According to r²SCAN, CaPtInGa intermetallic (C2/m) has an energy above the convex hull of 0.0 meV per atom, a cohesive energy per atom of 4.09 eV/atom, a DOS at EF of 0.39 per eV per atom, a Sommerfeld constant without mass enhancement of 3.68 mJ/(mol K²), a calculated density of 8.34 g/cm³ and a heat of formation with spin-orbit effects included of -0.828 eV/atom.
At the r²SCAN level, Ti₅NbIn₂ intermetallic (I4/mmm) shows an energy above the convex hull of 17 meV per atom, a cohesive energy per atom of 4.51 eV/atom, a DOS at EF of 0.72 per eV per atom, a Sommerfeld constant without mass enhancement of 13.60 mJ/(mol K²) and a calculated density of 6.36 g/cm³.
According to r²SCAN, the cesium rhodium neptunium sulfide CsRhNp₂S₄ (Cmcm) has an energy above the convex hull of 78 meV per atom, a cohesive energy per atom of 4.99 eV/atom, a DOS at EF of 0.44 per eV per atom, a Sommerfeld constant without mass enhancement of 8.32 mJ/(mol K²), a calculated density of 6.95 g/cm³ and a heat of formation with spin-orbit effects included of -1.618 eV/atom.
At the r²SCAN level, NiZn4 (I4/m) shows an energy above the convex hull of 49 meV per atom, a cohesive energy per atom of 2.25 eV/atom, a DOS at EF of 0.23 per eV per atom, a Sommerfeld constant without mass enhancement of 2.65 mJ/(mol K²) and a calculated density of 8.28 g/cm³.
At the PBEsol+DMFT level, Hf₃V₂C₄N (R3m) shows an electronic heat capacity coefficient of 8.07 mJ/(mol K²).
According to r²SCAN, the barium aluminum silicide BaAlSi (P6̄m2) has an energy above the convex hull of 0.0 meV per atom, a cohesive energy per atom of 3.90 eV/atom, a DOS at EF of 0.46 per eV per atom, a Sommerfeld constant without mass enhancement of 3.27 mJ/(mol K²) and a calculated density of 3.82 g/cm³.
According to r²SCAN, Mg3Ag2Al (P4/mmm) has an energy above the convex hull of 55 meV per atom, a cohesive energy per atom of 2.53 eV/atom, a DOS at EF of 0.26 per eV per atom, a Sommerfeld constant without mass enhancement of 3.66 mJ/(mol K²) and a calculated density of 4.76 g/cm³.
According to r²SCAN, the zirconium manganese antimonide ZrMnSb₂ (P3̄m1) has an energy above the convex hull of 0.0 meV per atom, a cohesive energy per atom of 4.05 eV/atom, a DOS at EF of 0.40 per eV per atom, a Sommerfeld constant without mass enhancement of 3.72 mJ/(mol K²), a calculated density of 6.87 g/cm³ and a heat of formation with spin-orbit effects included of -0.548 eV/atom.
According to r²SCAN, the copper aluminum fluoride CuAlF₆ (R3̄) has an isochoric heat capacity CV at T = 50 K of 14.4 J/(mol K), an isochoric heat capacity CV at T = 100 K of 57.6 J/(mol K), an isochoric heat capacity CV at T = 200 K of 123.2 J/(mol K), an isochoric heat capacity CV at T = 298 K of 155.2 J/(mol K), an isochoric heat capacity CV at T = 600 K of 186.4 J/(mol K) and an isochoric heat capacity CV at T = 1000 K of 194.4 J/(mol K).
According to r²SCAN, Ni₂RhPd intermetallic (P4/mmm) has an energy above the convex hull of 29 meV per atom, a cohesive energy per atom of 4.69 eV/atom, a DOS at EF of 0.94 per eV per atom, a Sommerfeld constant without mass enhancement of 8.88 mJ/(mol K²) and a calculated density of 10.71 g/cm³.
According to PBEsol+DMFT, Ni₆SiS₂ (I4mm) has an electronic heat capacity coefficient of 16.416 mJ/(mol K²).
At the r²SCAN level, TiPt4In (Cmcm) shows an energy above the convex hull of 54 meV per atom, a cohesive energy per atom of 5.74 eV/atom, a DOS at EF of 0.45 per eV per atom, a Sommerfeld constant without mass enhancement of 6.42 mJ/(mol K²), a calculated density of 15.49 g/cm³ and a heat of formation with spin-orbit effects included of -0.746 eV/atom.
According to r²SCAN, Mg₂AgGa₂Al₂ intermetallic (C2/m) has an energy above the convex hull of 118 meV per atom, a cohesive energy per atom of 2.75 eV/atom, a DOS at EF of 0.30 per eV per atom, a Sommerfeld constant without mass enhancement of 4.97 mJ/(mol K²) and a calculated density of 4.32 g/cm³.
According to r²SCAN, Y₂Pt₄GaSn₃ intermetallic (P4̄m2) has an energy above the convex hull of 109 meV per atom, a cohesive energy per atom of 5.23 eV/atom, a DOS at EF of 0.47 per eV per atom, a Sommerfeld constant without mass enhancement of 11.1 mJ/(mol K²), a calculated density of 10.99 g/cm³ and a heat of formation with spin-orbit effects included of -0.846 eV/atom.
At the r²SCAN level, the strontium copper arsenide SrCu₆As₄ (I4/mmm) shows an energy above the convex hull of 21 meV per atom, a cohesive energy per atom of 3.59 eV/atom, a DOS at EF of 0.32 per eV per atom, a Sommerfeld constant without mass enhancement of 8.1 mJ/(mol K²) and a calculated density of 6.94 g/cm³.
According to r2SCAN, quasi-harmonic to first order, at constant pressure, with the electrons' part, if any, normal spinel Mg₂TiO₄ (Fd3̄m) has a heat capacity at constant pressure at 300 K (r2SCAN) of 128.1 J/(mol K). Measurements on Mg2TiO4 (Fd-3m) find a heat capacity of 30.75 cal/(mol K) (298 K).